{"formula": "Ti3Sc4O12", "sg": "P-1", "xc": "r²SCAN", "density [g/cm³]": 4.20, "cohesive energy [eV/atom]": 6.98}
{"formula": "a-(In2O3)0.6(ZnO)0.208(GeO2)0.192", "xc": "r2SCAN+rVV10", "remark": "a learned potential made the glass", "density [g/cm³]": 6.45}
{"formula": "Nb2Cr3Fe3Li4O16", "sg": "Cm", "xc": "r2SCAN+U", "density [g/cm³]": 4.57, "energy above competing phases [meV/atom]": 28}
{"formula": "Ni2SrGe2", "sg": "I4/mmm", "xc": "r²SCAN", "density [g/cm³]": 6.53, "energy above competing phases [meV/atom]": -16, "cohesive energy [eV/atom]": 4.28, "states at Fermi level [per eV per atom]": 0.59}
{"formula": "Al5Mn", "sg": "R-3c", "xc": "r²SCAN", "density [g/cm³]": 3.51, "energy above competing phases [meV/atom]": 49, "cohesive energy [eV/atom]": 3.64, "states at Fermi level [per eV per atom]": 0.41}
{"formula": "Fe2Cr2As2O9", "sg": "Pbam", "xc": "r2SCAN+U", "density [g/cm³]": 4.54, "energy above competing phases [meV/atom]": 1}
{"formula": "HeCu16", "sg": "Im-3m", "case": "no spin", "xc": "r²SCAN", "density [g/cm³]": 8.76, "cohesive energy [eV/atom]": 3.42, "states at Fermi level [per eV per atom]": 0.263}
{"formula": "Ca3Cu2Pb2P4", "sg": "P-3m1", "xc": "vdW-DF3-opt2", "density [g/cm³]": 5.35, "energy above competing phases [meV/atom]": 0, "states at Fermi level [per eV per atom]": 0.09}
{"formula": "a-FeYB (atomic ratio Fe:Y:B = 56:21:23)", "xc": "r²SCAN", "remark": "a learned potential made the glass", "density [g/cm³]": 6.039, "formation energy [eV/atom]": 0.000}
{"formula": "CaSrBa2O8", "sg": "Immm", "xc": "r²SCAN", "density [g/cm³]": 4.902, "mean distance to the nearest neighbour [Å]": 1.860, "lattice constant a [Å]": 5.152, "lattice constant b [Å]": 6.755, "lattice constant c [Å]": 10.32, "mean distance from Sr to its 10 nearest neighbours [Å]": 2.743}
{"formula": "AgBaLiGeS4", "sg": "P-42_1m", "xc": "r2SCAN+rVV10", "density [g/cm³]": 4.14, "energy above competing phases [meV/atom]": -2, "cohesive energy [eV/atom]": 4.12}
{"formula": "calcium trisulfide", "sg": "Aea2", "xc": "r2SCAN+rVV10", "density [g/cm³]": 2.58, "energy above competing phases [meV/atom]": 88, "cohesive energy [eV/atom]": 4.02}
{"formula": "Al5Ga5OsRu4", "sg": "I4", "xc": "r²SCAN", "density [g/cm³]": 8.65, "cohesive energy [eV/atom]": 4.91, "states at Fermi level [per eV per atom]": 0.037}
{"formula": "Si4O10", "sg": "P1", "xc": "r2SCAN+rVV10", "density [g/cm³]": 2.29, "cohesive energy [eV/atom]": 5.98}
{"formula": "Co11Ho3B4", "sg": "P6/mmm", "xc": "r²SCAN", "density [g/cm³]": 9.39}
{"formula": "1T-PtS2", "sg": "P-3m1", "xc": "rev-vdW-DF2", "density [g/cm³]": 7.86, "energy above competing phases [meV/atom]": -103, "measured": "density 7.83 g/cm³"}
{"formula": "IrCr5V6", "sg": "Immm", "xc": "r²SCAN", "density [g/cm³]": 8.15}
{"formula": "RuSr3O6", "sg": "P2_1/c", "xc": "r²SCAN", "density [g/cm³]": 5.25}
{"formula": "B-Ta2O5", "sg": "C2/c", "case": "no spin", "xc": "r2SCAN+rVV10", "density [g/cm³]": 8.87, "cohesive energy [eV/atom]": 7.55, "measured": "Ta2O5 (phase not stated): density 8.2 g/cm³ (printed as specific gravity), cohesive energy 7.16 eV per atom (atomization enthalpy at 298 K, from measured heats, thermochemical cycle)"}
{"formula": "Zn2IrMg8", "sg": "Imm2", "xc": "r²SCAN", "density [g/cm³]": 4.05}
{"formula": "wadsleyite-type manganese(II) orthogermanate", "xc": "r²SCAN", "density [g/cm³]": 5.16, "energy above competing phases [meV/atom]": 8, "cohesive energy [eV/atom]": 5.01, "measured": "density 5.13 g/cm³ (β, modified spinel, X-ray density, quenched from high pressure, X-ray diffraction)"}
{"formula": "Mo5N4", "sg": "P6_3/mmc", "xc": "r²SCAN", "density [g/cm³]": 9.25, "energy above competing phases [meV/atom]": 127, "cohesive energy [eV/atom]": 5.61, "states at Fermi level [per eV per atom]": 0.41}
{"formula": "Zr3Cu2Al", "sg": "P4/mmm", "xc": "r²SCAN", "density [g/cm³]": 6.61}
{"formula": "BePd2", "sg": "I4/mmm", "xc": "GGA-PBEsol", "density [g/cm³]": 10.12, "energy above competing phases [meV/atom]": -13, "states at Fermi level [per eV per atom]": 0.34}
{"formula": "RuSn15Te16", "sg": "R3m", "xc": "r2SCAN+rVV10", "density [g/cm³]": 6.59, "energy above competing phases [meV/atom]": 68, "cohesive energy [eV/atom]": 3.31, "states at Fermi level [per eV per atom]": 0.02}
{"formula": "melt-quenched amorphous PTe9", "xc": "r2SCAN+rVV10", "remark": "a learned potential made the glass", "density [g/cm³]": 5.577, "Young's modulus [GPa]": 20.179, "mean coordination": 2.343, "mean bond length [Å]": 2.780, "formation energy [eV/atom]": 0.142}
{"formula": "Pb2PO4I", "sg": "P2_1/c", "xc": "r²SCAN", "density [g/cm³]": 6.52, "energy above competing phases [meV/atom]": -16, "cohesive energy [eV/atom]": 4.55}
{"formula": "melt-quenched amorphous Al–Si–O–N (37.6 at.% Al, 6.6 at.% Si, 27.9 at.% O and 27.9 at.% N)", "xc": "r2SCAN+rVV10", "remark": "a learned potential made the glass", "density [g/cm³]": 3.10}
{"formula": "a-WZr (atomic ratio W:Zr = 52:48)", "xc": "r²SCAN", "remark": "a learned potential made the glass", "density [g/cm³]": 11.8}
{"formula": "Al10Li9O19", "sg": "R3", "xc": "r²SCAN", "density [g/cm³]": 3.35, "energy above competing phases [meV/atom]": 83, "cohesive energy [eV/atom]": 5.61}
{"formula": "ZrAgO3", "sg": "P-1", "xc": "r²SCAN", "density [g/cm³]": 5.84, "energy above competing phases [meV/atom]": 163, "cohesive energy [eV/atom]": 5.55}
{"formula": "Cr2In2F7", "sg": "Cmmm", "xc": "r2SCAN+U", "density [g/cm³]": 5.03}